| crystal | symmetry | case | functional | magnetization M [μ_B/atom] |
|---|---|---|---|---|
| tetragonal PdNi$_2$Ga | P4/mmm | +1.6% (110) biaxial strain | MS-PBEl | 0.25 |